r²SCAN+SOC gives V2Ru3Ir3 [R-3m] (1 + 1 superlattice) a D(E) averaged from about 0.4 eV below to about 0.4 eV above E_F of 0.799 states/eV per atom. r2SCAN predicts that a neutral Ga self-interstitial in Y6GaAs2Se3 [C2/m] (36-atom cell) has a D(E) averaged from about 0.4 eV below to about 0.4 eV above E_F of 0.310 states/eV per atom. r2SCAN predicts that a neutral Si monovacancy in ordered MoSi0.5Ge1.5 [Cm] (36-atom cell) has a D(E) averaged from about 0.4 eV below to about 0.4 eV above E_F of 0.362 states/eV per atom. r²SCAN-L predicts that NiAl2O4 [I41/amd] has a D(E) averaged from about 0.4 eV below to about 0.4 eV above E_F of 0.424 states/eV per atom, a spin polarization near the Fermi level of -100 % and a highest spin magnetic moment among all atomic sites of 1.600 Bohr magnetons. PBEsol predicts that Sn substituting for Sb in Mg2Pt5Sb [Pbam] (1 in 4) has a D(E) averaged from about 0.4 eV below to about 0.4 eV above E_F of 0.327 states/eV per atom. HSE12+SOC gives BaIrS2 [Cmcm] a D(E) averaged from about 0.4 eV below to about 0.4 eV above E_F of 0.320 states/eV per atom. r2SCAN gives Cd substituting for Cu in Sr3Ni4Cu4 [I-42m] (1 in 12) a D(E) averaged from about 0.4 eV below to about 0.4 eV above E_F of 0.435 states/eV per atom. r2SCAN gives Hg substituting for Zn in ScHfZnIn [P4mm] (1 in 8) a D(E) averaged from about 0.4 eV below to about 0.4 eV above E_F of 0.707 states/eV per atom. PBEsol gives Ta substituting for Zr in Zr2Ti3VC6 [P4/mmm] (1 in 8) a D(E) averaged from about 0.4 eV below to about 0.4 eV above E_F of 0.290 states/eV per atom. HISS gives Zr2Cu2GeSiP2 [P-4m2] a D(E) averaged from about 0.4 eV below to about 0.4 eV above E_F of 0.101 states/eV per atom. PBEsol gives MgHf4TiNi6 [Imm2] (-1% biaxial strain in the (001) plane) a D(E) averaged from about 0.4 eV below to about 0.4 eV above E_F of 0.790 states/eV per atom, a ΔE vs. the undeformed cell of 2.046 meV atom⁻¹ and an avg. in-plane stress (+ = tension) of -2.050 GPa. vdW-DF2 predicts that a neutral C monovacancy (next to 3 Si) in Sn2Si4C3Ge3 [P1] (24-atom cell) has a D(E) averaged from about 0.4 eV below to about 0.4 eV above E_F of 0.201 states/eV per atom. rev-vdW-DF2 gives WV3S2Se6 [P3m1] a D(E) averaged from about 0.4 eV below to about 0.4 eV above E_F of 0.449 states/eV per atom, a spin polarization near the Fermi level of -16.38 % and a highest spin magnetic moment among all atomic sites of 0.821 Bohr magnetons. M06-SX predicts that Cr (chromium) [Im-3m] has a D(E) averaged from about 0.4 eV below to about 0.4 eV above E_F of 0.366 states/eV per atom. r2SCAN gives Y2Ni4Ge2SbAs [Amm2] a D(E) averaged from about 0.4 eV below to about 0.4 eV above E_F of 0.478 states/eV per atom, a Voigt–Reuss–Hill shear modulus of 43.87 GPa, a Young's modulus (Voigt–Reuss–Hill average) of 117.4 GPa, an ω_max(Γ) of the simulation cell of 270.5 cm⁻¹, an excess enthalpy over a mechanical mixture of I4mm YNi2GeAs and I4mm YNi2GeSb of -0.442 meV atom⁻¹ and a Poisson's ratio from the Hill-averaged bulk and shear moduli of 0.338. HSE12 predicts that Al5BN3As3 [P3m1] has a D(E) averaged from about 0.4 eV below to about 0.4 eV above E_F of 0.048 states/eV per atom.